First-principles data

r²SCAN gives a (210)-oriented surface of ScMoGe (Pnma) a work function of 4.3 eV.
r2SCAN+U gives BaFe2(P2O7)2 (P-1) an E_form of -2.5 eV atom⁻¹.
PET-MAD-S 1.6 (machine-learned potential) gives SrMgAg2In2 (P-3m1) (+1.5% shear strain between [1-100] and [0001]) a lowest zone-center optical phonon frequency (negative if imaginary) of 44.42 cm^-1.
r²SCAN predicts that Ti3MoCo2 (P4/mmm) has a 3d-projected local density of states at the Fermi level per eV per titanium atom of 0.69, a 4d-projected local density of states at the Fermi level per eV per molybdenum atom of 0.91 and a 3d-projected local density of states at the Fermi level per eV per cobalt atom of 0.25.
r²SCAN predicts that Sc3S4 (C2/m) has a 3d-projected local density of states at the Fermi level per eV per scandium atom of 0.78 and a 3p-projected local density of states at the Fermi level per eV per sulfur atom of 0.048.
r²SCAN gives Sr2BiHfO6 (P21/c) a net magnetization of 0.0 μ_B/atom.
r²SCAN gives Sc3Zn2Ga (P-3m1) a reflectance at a wavelength of 450 nm of 50 %, a reflectance at a wavelength of 550 nm of 52 %, a reflectance at a wavelength of 633 nm of 55 % and a reflectance at a wavelength of 650 nm of 55 %.
r²SCAN predicts that CsAg2VSe3S (C2) (elements: metals) has a lowest E_f (antisite pair) of 1.11 eV.
r²SCAN predicts that ZrSnSi2O7 (C2) has an energy above the convex hull of 100 meV/atom, an E_coh of 6.32 eV atom⁻¹, a mass density of 4.47 g/cm3 and a spin-orbit-corrected formation energy per atom of -2.842 eV atom⁻¹.
r²SCAN gives CsRhF4 (P-1) a C24 of 2.7 GPa, a C25 of -1.7 GPa, a C26 of 1.4 GPa, a C34 of 5.3 GPa, a C35 of 1.3 GPa and a C36 of 1.7 GPa.
r²SCAN gives CsCdScF6 (Imma) a VB1–VB2 splitting of 0.38 eV.
r2SCAN with HSE06 band edges gives a vacant Be site in MgBeSi2P4 (I-4) (in the growth that favours it most) a defect formation energy of the +4 charge state for EF at the valence band edge of 1.06 eV, a defect formation energy of the +3 charge state for EF at the valence band edge of 0.93 eV, a defect formation energy of the +2 charge state for EF at the valence band edge of 0.91 eV, a defect formation energy of the +1 charge state for EF at the valence band edge of 1.54 eV, a defect formation energy of the -1 charge state for EF at the valence band edge of 2.82 eV and a defect formation energy of the -2 charge state for EF at the valence band edge of 3.97 eV.